Calculated properties

With HSE06, we obtain for RuPS (space group P21/c) a hole Fermi surface complexity factor (HSE06) of 2.2, a hole mass m_h along the lowest-mass direction with the HSE06 hybrid functional of 0.60 m_e, a largest eigenvalue of the HSE06 hole effective mass tensor of 1.56 m_e, a minimum same-k energy spacing between the topmost valence band and the next near the valence band maximum in HSE06 of 0.02 eV, an assured N_v*K* for holes (HSE06) of 1.1 and an assured hole density-of-states effective mass (HSE06) of 0.95 m_e.